Simulation summary

Formula	Symmetry	Case	Method	Density of states within about 0.2 eV of the Fermi level [states/eV per atom]
CrW<sub>3</sub>V<sub>4</sub>(110)	P4/mmm	8.5 Å thin film	r2SCAN	0.976